Calculated properties

PET-OMat scaled to r2SCAN, in a cluster expansion on structures that the potential relaxed and DFT didn't run on ErOsSi (Pnma, #62), pair: Os Si (remark: or higher) finished: order–disorder temperature TOD from a cluster expansion fitted to ML-potential energies and scaled to DFT = 4000 K, T for full site disorder (MLIP-based CE, DFT-scaled) = 4000 K